Computed values

Task: estimate the DFT-PBEsol result for zinc silicon nitride (#156).
Answer: volume of the unit cell (4 atoms) 41.80 Å³ and volume per atom 10.45 Å³

Task: estimate the TM result for TlMgInI2Br4 (C2).
Answer: cell volume V 630.6 Å³, number of formula units Z 2 and volume per atom 35.03 Å³

Q: What does DFT-HSE06 give for PO2 (#9)?
A: The cell volume V (Z = 8) is 357.4 Å³.

Task: estimate the DFT-PBE result for UIr2B2C (#139).
Answer: volume of the conventional unit cell 150.0 Å³ and number of formula units Z 2

Task: estimate the DFT-r2SCAN result for CaSiO3 (R-3).
Answer: cell volume (hexagonal axes) 1194 Å³ and number of formula units Z 18

Task: estimate the DFT-HSE06 result for TaAu (#65).
Answer: unit cell volume (4 atoms) 69.28 Å³

Task: estimate the DFT-r2SCAN result for HoCo4Ni (#187).
Answer: unit cell volume 81.12 Å³, number of atoms in the cell 6 and volume per atom 13.52 Å³

Q: What does MACE-MPA-0 (machine-learned potential) give for In4N3As (#38)?
A: The unit-cell volume is 302.5 Å³ and the number of atoms in the cell is 16.

Q: What does DFT-r2SCAN give for Hf2Ir2Co2InGa (P-4m2)?
A: The volume of the conventional unit cell is 124.0 Å³ and the number of formula units Z is 1.

Task: estimate the EAM (force field) result for Ti4FeCu3 (#123).
Answer: volume of the unit cell (Z = 1) 116.2 Å³

Task: estimate the DFT-PBEsol result for Zn3Cd2S4Se (#1).
Answer: volume of the unit cell 218.3 Å³ and number of formula units Z 1

Task: estimate the DFT-PBEsol result for WRuAl2 (#139).
Answer: unit cell volume 115.5 Å³ and number of atoms in the cell 8

Q: What does DFT (LDA) give for K3InBr4 (#139)?
A: The unit-cell volume is 521.4 Å³, the number of atoms in the cell is 16 and the volume per atom is 32.59 Å³.

Q: What does DFT-PBE give for CuIrTe3 (#160)?
A: The volume of the unit cell (hexagonal axes, 15 atoms) is 381.3 Å³.

Task: estimate the PET-OMAD-S (machine-learned potential) result for NbMo3 (#71).
Answer: unit-cell volume 126.3 Å³ and number of atoms in the cell 8

Task: estimate the PBE+D3 result for Bi2Sb2Se3Te3 (#12).
Answer: conventional cell volume 623.5 Å³ and number of formula units Z 2

Task: estimate the optB88-vdW result for TlTaS3 (#62).
Answer: volume of the unit cell (Z = 4) 471.8 Å³

Task: estimate the DFT-HSE06 result for VZrCN (R3m).
Answer: volume of the unit cell (hexagonal axes) 124.9 Å³, number of atoms in the cell 12 and volume per atom 10.40 Å³

Q: What does DFT-r2SCAN give for WMo2GaSi5 (#1)?
A: The volume of the unit cell is 122.4 Å³ and the number of formula units Z is 1.

Task: estimate the DFT-PBEsol result for Pt5CdSi (#123).
Answer: unit cell volume 109.2 Å³ and number of atoms in the cell 7

Task: estimate the SevenNet-0 (machine-learned potential) result for BeSiP2 (Pmn21).
Answer: unit cell volume 133.6 Å³ and number of atoms in the cell 8

Q: What does r2SCAN+D3(BJ)-ATM give for wurtzite AlAs (P63mc)?
A: The unit-cell volume (Z = 2) is 90.56 Å³.

Task: estimate the DFT-r2SCAN result for Y6NbO12 (#148).
Answer: unit cell volume (hexagonal axes) 771.2 Å³ and number of atoms in the cell 57

Task: estimate the DFT-PBEsol result for CsIr4Ga4 (P4/mmm).
Answer: cell volume V 173.6 Å³ and number of formula units Z 1

Task: estimate the DFT-r2SCAN result for Sc2IrAl3 (#194).
Answer: unit cell volume (12 atoms) 204.2 Å³

Task: estimate the DFT-PBEsol result for Fe7GaAl4 (P-3m1).
Answer: cell volume V 142.8 Å³ and number of formula units Z 1

Q: What does DFT-r2SCAN give for W3NiB3H (#63)?
A: The unit-cell volume (Z = 4) is 299.2 Å³.

Task: estimate the PBEsol+U result for CdZnAl3GaO8 (#160).
Answer: cell volume V (hexagonal axes) 428.4 Å³ and number of atoms in the cell 42

Task: estimate the DFT-PBEsol result for KMg7 (#187).
Answer: volume of the unit cell 207.7 Å³ and number of atoms in the cell 8

Q: What does GFN1-xTB (tight binding) give for Ti2TaVC4 (#12)?
A: The conventional cell volume (Z = 2) is 138.6 Å³.

Q: What does PET-OMat-S (machine-learned potential) give for LiNbNCl (#187)?
A: The unit-cell volume is 108.5 Å³ and the number of atoms in the cell is 8.

Task: estimate the optPBE-vdW result for A15 Cr3Pt (#223).
Answer: cell volume 102.4 Å³ and number of atoms in the cell 8